Computed values

## LaEr₃S₆ (P2₁/m)
r²SCAN results
splitting of the top two valence bands: 0.35 eV

## amorphous Si0.9Al0.1N1.3 on Ga2AsSb
r²SCAN results
remark: a learned potential made the glass; this method failed its lab check
insulator mass density ρ: 2.785 g cm⁻³
electronic contribution to the insulator's dielectric constant: 3.900

## Tl impurity in Pt at T = 750 K
r²SCAN results
lowest site segregation energy ΔE_seg: -0.855 eV
ΔV per solute atom: 5.620 Å3

## Hf₂GaC (R3̄m)
r²SCAN results
a-axis lattice constant: 3.279 Å
unit-cell edge length c: 20.78 Å
density: 11.30 g cm⁻³
mean distance to the closest neighbouring atom: 2.429 Å
shortest Hf–neighbor distance in the first coordination shell: 2.269 Å
maximum first-shell Hf–neighbour separation r_max: 2.269 Å

## Fe3Ge2 (P-6m2)
r²SCAN results
Drude plasma frequency: 4.50 eV
root-mean-square Fermi velocity: 4.79 ×10⁵ m/s
electrical resistivity times electron MFP: 13.7 ×10⁻¹⁶ Ω m²
min. plasma freq.: 3.63 eV
max. plasma freq.: 4.87 eV
best-axis ρλ: 12.1 ×10⁻¹⁶ Ω m²

## TiZn2Ge (P4/mmm)
r²SCAN results
bulk modulus B_0: 118 GPa

## ScCuAu₄Al₂ (R3̄m)
r²SCAN results
remark: metallic, and in good metals electrons carry most of the heat
K/μ: 3.72
longitudinal sound velocity: 3.62 km/s
transverse speed of sound: 1.61 km/s
v_m: 1.82 km/s
Debye temperature: 212 K
minimum phonon thermal conductivity: 0.58 W/(m K)

## Ga2GeN (P63/mmc), at 3 GPa
r²SCAN results
calculated band gap: 0.00 eV

## NH₄AgWS₄ (I4̄)
r2SCAN+rVV10 results
CBM effective mass: 1.90 m_e

## Ca₃Cu₂Sn₂P₄ (P3̄m1)
r2SCAN+rVV10 results
Ca-3d N(E_F) per eV per Ca atom: 0.027
Cu-3d N(E_F) per eV per Cu atom: 0.020
Sn-5s N(E_F) per eV per Sn atom: 0.008
Sn-5p N(E_F) per eV per Sn atom: 0.054
P-3p N(E_F) per eV per P atom: 0.036

## AgAu₆Bi (P4/mmm)
r²SCAN results
zz component of the Ag electric-field-gradient tensor in its principal axis system: 0.96 ×10²¹ V/m²
η_Q(Ag): 0.00
zz component of the Bi electric-field-gradient tensor in its principal axis system: 12.3 ×10²¹ V/m²
η_Q(Bi): 0.00
magnitude of C_Q(Bi): 126 MHz
frequency of the uppermost Bi NQR line: 21.0 MHz

## cubic perovskite barium bismuthate, external pressure of 4 GPa
DFT-LDA results
electronic DOS in a window of about ±0.2 eV centered on the Fermi energy: 0.151 states/eV per atom